First-principles data

DFT-PBEsol gives hexagonal Li₃PdGa₂Al₃ (P6̄2m) a unit cell volume of 136.4 Å³ and a number of atoms in the cell of 9. DFT (LDA) predicts that orthorhombic TiTa₂C₂ (Immm) has a cell volume (Z = 2) of 122.4 Å³. DFT-r2SCAN predicts that tetragonal MgPt₄Ga (I4/mmm) has a conventional cell volume of 361.7 Å³ and a number of atoms in the cell of 24. DFT-r2SCAN predicts that orthorhombic Sr₃Ga₁₁ (Immm) has a unit cell volume (28 atoms) of 594.4 Å³. DFT-r2SCAN gives KAlH3 (R-3m) a unit cell volume (hexagonal axes) of 604.8 Å³ and a number of formula units Z of 6. DFT-PBE predicts that monoclinic Fe₂SbAsS₂ (Pc) has a cell volume V of 188.3 Å³ and a number of formula units Z of 2. SevenNet-0 (machine-learned potential) predicts that Ba2GaAgO4 (P4/mmm) has a unit cell volume of 138.3 Å³, a number of formula units Z of 1 and a volume per atom of 17.28 Å³. r²SCAN+rVV10 predicts that cubic Cs₂HgNiCl₆ (Fm3̄m) has a cell volume V (40 atoms) of 1046 Å³. PBE+D3 gives zinc-blende aluminum nitride a unit-cell volume (Z = 4) of 84.34 Å³. r²SCAN+rVV10 predicts that triclinic SnSe₃ (P1) has a conventional cell volume (Z = 6) of 645.8 Å³. DFT-PBEsol predicts that orthorhombic In₃B₂P₂As₃ (Imm2) (remark: doubtful: it relaxed to a cell whose proportions differ from the given one's by over 8%) has a volume of the unit cell of 411.0 Å³, a number of atoms in the cell of 20 and a volume per atom of 20.55 Å³. DFT-PBE gives Y3Co8Sn4 (P63mc) a volume of the unit cell (Z = 2) of 511.8 Å³.